DFT results

compound; symmetry; system; experiment; theory; remark; result
SrMg2P2; P-3m1; (10-12) surface, ending in half a plane of Sr over Mg; -; DFT (r2SCAN); -; directionally averaged tensile surface stress 0.2 N/m
Ge3Bi10Se2Te21; P3; close pair; -; r²SCAN+rVV10; doubtful: the cell, or its vacuum, may be too small for this result; pairwise interaction energy ΔE_int (positive = repulsive) -0.418 eV
LuTiSbO6; #149; on the lattice of LuHfSbO6; -; r²SCAN+D3(BJ); -; static k value 27.0
SiS0.5Se1.5; #72; disordered solid solution; -; hybrid DFT (HSE06); -; "bandgap calculated with spin–orbit coupling (SOC) 2.86 eV; calculated direct gap Eg^dir 3.12 eV; calculated bowing constant of the band gap 0.52 eV"
silver aluminum diselenide; #115; +2.4% biaxial strain in the (001) plane; -; DFT (PBEsol); -; "strain-induced change in total energy 4.389 meV atom⁻¹; half-trace of the in-plane stress tensor (compression negative) 1.328 GPa"
C49 hafnium disilicide; #63; +1% biaxial strain in the (010) plane; -; hybrid DFT (HSE06); -; softest optical mode frequency at q = 0 (negative if unstable) 106.3 cm-1
cesium tetrafluoroantimonate; #55; O replacing F, site 4h at 0.16 0.1 0.5; -; r²SCAN with HSE06 band edges; -; "number of unpaired spins in charge state +1 0.00; number of unpaired spins in charge state 0 1; number of unpaired spins in charge state -1 0.00"
Ca2NbPt4Ge3; P-4m2; -; -; DFT (r2SCAN); -; "ωp 2.45 eV; RMS Fermi velocity 2.45 ×10⁵ m/s; ρ·λ 22.3 ×10⁻¹⁶ Ω m²; min. plasma freq. 2.20 eV; largest principal value of ωp 2.56 eV; resistivity scaling figure of merit ρλ for the best axis 20.2 ×10⁻¹⁶ Ω m²"
MgV2O4; Imma; Al substituting for Mg, 1 in 4; -; hybrid DFT (HSE06); -; "electronic density of states near the Fermi level (within about 0.4 eV) 0.068 states/eV per atom; spin polarization around the Fermi energy 100 %; net μ_spin per cell 17 μB; maximum local spin moment 1.849 μB"
InGaAlSb3; #44; In vacancy, in the growth that favours it most; -; r²SCAN+rVV10 with HSE06 band edges; further charges may be stable; formation energy (EF = Eg/2) 1.78 eV
hexagonal tungsten silicide; #180; +2% uniaxial strain along [0001]; -; DFT (PBEsol); -; "median optical transition energy 3.124 eV; strain-induced change in total energy 5.526 meV atom⁻¹; σ_uniaxial (tensile > 0) 6.562 GPa"
Ba2HfS4; #139; -; -; r²SCAN+rVV10 shifted to the HSE06 gap; -; "calculated absorption onset relative to the band gap 0.28 eV; photon energy at which the direct absorption coefficient reaches 10 μm⁻¹ 2.91 eV; direct contribution to the absorption coefficient at 589 nm 1.5 per μm; ideal PCE at 0.5 μm absorber thickness (direct transitions only) 17.1 %"
Co5Ni; #123; on the lattice of Rh5Ni; -; DFT (r2SCAN); -; magnetization M 1.75 μB per atom
monoclinic titanium(II) oxide; -; -; formation enthalpy -542.66 kJ/mol (alpha); r²SCAN+U; -; ΔHf -2.60 eV/atom
FrLi(NH2)2; P6222; -; -; DFT (r2SCAN); -; "⟨V_Bader⟩(Fr) 39.7 Å³; ⟨V_Bader⟩(Li) 3.3 Å³; ⟨V_Bader⟩(N) 19.0 Å³; ⟨V_Bader⟩(H) 4.9 Å³"
Mg3RuPd2Si3; #189; -; -; hybrid DFT (HSE06); doubtful: it includes the strain energy of another functional's geometry; ΔHf -0.57 eV/atom
Rb2Li14Pb3O14; Immm; Ce on Pb's site, site 4i at 0 0 0.23, in the growth that favours it most; -; r²SCAN with HSE06 band edges; -; "defect formation energy at the valence band maximum (q = +1) -0.84 eV; defect formation energy at the valence band maximum (q = 0) -0.05 eV"
Li7IrO6; #146; -; -; DFT (r2SCAN); -; unsigned on-site spin magnetic moment (Ir, w/ SOC) 0.72 μB
V3SeBr7; #8; -; -; hybrid DFT (HSE06); -; maximum absolute site-projected moment within V spheres 1.87 μB
SrLa4ON4; I4/m; -; -; r²SCAN + spin-orbit coupling; The undoped crystal's own electrons and holes change the coefficient by 10 μV/K or more up to 10¹⁸ per cm³ at 600 K and up to 10¹⁹ at 900 K, and the second set's often at heavier doping and lower temperature too. Those values, of which some even have their sign reversed, hang on the gap, and on giving electrons and holes the same relaxation time. r2SCAN usually makes a gap too narrow. HSE06 gives these bands a gap of 1.31 eV; "a-axis electrical conductivity per relaxation time σ/τ of the undoped material at 600 K 0.0070 ×10¹⁸ per Ω m s; a-axis electrical conductivity per relaxation time σ/τ of the undoped material at 900 K 0.15 ×10¹⁸ per Ω m s; undoped electrical conductivity over relaxation time along the c axis at 600 K 0.015 ×10¹⁸ per Ω m s; undoped electrical conductivity over relaxation time along the c axis at 900 K 0.31 ×10¹⁸ per Ω m s"
YZn/GaN (000-1) metal-semiconductor junction; -; -; -; DFT (r2SCAN); -; energy per unit interface area 0.30 J m-2
K3AgCr2O8; #164; -; -; DFT (r2SCAN); -; "mean Bader effective charge QB of K 0.88 e; mean Bader effective charge QB of Ag 0.83 e; mean Bader effective charge QB of Cr 2.16 e; mean Bader effective charge QB of O -0.97 e"
LuPdGa2; #63; -; -; DFT (r2SCAN); metallic, and in good metals electrons carry most of the heat; "ratio of bulk to shear moduli (K/G) 1.99; longitudinal sound velocity vL 4.37 km s⁻¹; speed of sound (transverse waves) 2.40 km s⁻¹; mean sound speed 2.68 km s⁻¹; Debye temperature 306 K; minimum lattice thermal conductivity κ_min 0.75 W/(m K)"
YTi6Sn4; #166; -; -; DFT (r2SCAN); -; "Js 0.34 T; electron spin polarisation at εF -46 %"